Computed values

rev-vdW-DF2 gives SiC (P-6m2) (-1.5% biaxial strain in the (0001) plane) an ε_⊥ (normal to the (0001) plane) of 0.303 %.
PBEsol gives BeCdSSe (P3m1, No. 156) (under biaxial strain of -3.6% in the (0001) plane) an ε_⊥ (normal to the (0001) plane) of 1.906 %.
PBEsol predicts that 3R-AlCuO2 (under biaxial strain of +0.5% in the (0001) plane) (remark: doubtful) has an ε_⊥ (normal to the (0001) plane) of -0.172 %.
PBEsol gives Ti2AlC MAX phase (P63/mmc) (-2% biaxial strain in the (0001) plane) an ε_⊥ (normal to the (0001) plane) of 0.942 %.